## reedmergnerite (NaSi3BO8)
HSE06+D3 results
E_form: -2.80 eV per atom

## CdZnSSe [P-4m2]
r2SCAN meta-GGA results
E_form: -0.84 eV per atom

## Ca2Ru2Si2B [C2/m]
r2SCAN meta-GGA results
E_form: -0.66 eV per atom

## C13H14BrNO2S2 [P-1]
r2SCAN+rVV10 results
E_form: -0.07 eV per atom